DFT results

monoclinic ZrSn2S4 [C2/m, #12] by r2SCAN+rVV10 -> elastic shear modulus 25 GPa, Young's modulus E 64 GPa
zinc indium gallium magnesium oxide glass (Zn0.61In0.17Ga0.13Mg0.09O1.15) by DFT (r2SCAN) (remark: a learned potential made the glass) -> total dielectric constant (electronic + ionic) 13.309
rhombohedral lanthanum chromium oxide by DFT (r2SCAN) -> average on-site plus induced spin moment μ_s per Cr 2.93 μB
tetragonal Li4AgAuSb2 [P-4m2, #115], 1 + 1 superlattice by DFT (LDA) -> volume per atom 17.0 Å^3/atom
tetragonal CuIn3P2S2 [P-4m2, #115] by GW (G0W0@HSE06) -> quasiparticle weight at the valence band maximum 0.74, quasiparticle weight at the conduction band minimum 0.80
Na3CrCl6 [P-31c] by r2SCAN+U -> bulk modulus K 22 GPa
monoclinic Ba2CaAl2As4 [C2/m, #12], La substitutional on Ba (La_{Ba}) by hybrid DFT (HSE06) -> (0/1+) defect level above the top of the valence band 0.82 eV, (0/1+) defect level below the bottom of the conduction band 0.01 eV
monoclinic Pr2(HPO3)3·H2O [P2_1/c, #14] by hybrid DFT (HSE06) (remark: 4f levels left out) -> calculated E_g (direct) 7.45 eV
tetragonal Sc3Mg2Hf [P4/mmm, #123] by DFT (r2SCAN) -> heat of formation -0.02 eV atom⁻¹
tetragonal La4Mn3Sb8 [I-42m, #121] by r2SCAN+rVV10 -> C11 120 GPa, C12 27.1 GPa, C13 41.7 GPa, C33 73.8 GPa, C44 41.6 GPa, C66 33.1 GPa
cubic tantalum phosphide [Fm-3m, #225] by RPA@r2SCAN -> heat of formation -0.49 eV atom⁻¹
orthorhombic BaYFe2O5 [Pmma, #51] by r2SCAN+U -> net magnetization 0.00 μB/atom